Computed values

compound	symmetry	functional	result
In<sub>2</sub>Au<sub>4</sub>CaSr	R-3m, no. 166	r²SCAN	mean Bader charge on strontium atoms 1.45 e; mean Bader charge on calcium atoms 1.45 e; mean Bader charge on gold atoms -0.97 e; mean Bader charge on indium atoms 0.49 e
Pb2OClF	Cmme	r²SCAN	highest LO frequency of the IR-active modes 463 cm-1
Al<sub>4</sub>AuCu<sub>3</sub>Sr<sub>2</sub>	P-4m2, no. 115	r²SCAN	unscreened intraband plasma energy 5.25 eV; lowest bare plasma energy over all polarisations 4.04 eV; energy of the lowest-lying plasmon 12.52 eV; plasmonic FOM (−Re ε/Im ε) at 633 nm 1.0; solar energy absorption of an opaque layer 28 %; visible transmittance T<sub>vis</sub> at a film thickness of 10 nm 35 %
BiLi<sub>3</sub>O<sub>4</sub>(100) surface	P4<sub>2</sub>/mnm, no. 136	r²SCAN+rVV10	surface energy σ 0.87 J/m2
Y4CTe2S	P2/m	r²SCAN	elastic tensor component C<sub>46</sub> 15.1 GPa
CaSrNI	P-6m2, no. 187	DD-PBE0	computed energy gap 3.26 eV
Ti2Nb3O7(PO4)3	P2/c	r²SCAN	electron polaron level depth (E<sub>CBM</sub> − ε<sub>pol</sub>) 0.68 eV
Al<sub>16</sub>Pt<sub>7</sub>Zr<sub>6</sub>	Fm-3m, no. 225	r²SCAN	imaginary dielectric function ε<sub>2</sub> (interband only) at 3 eV 16; imaginary dielectric function ε<sub>2</sub> (interband only) at 5 eV 10